[MS2] RbZnBi (space group P63/mmc), type: half-Heusler: relative energy of the half-Heusler form = 292 meV per atom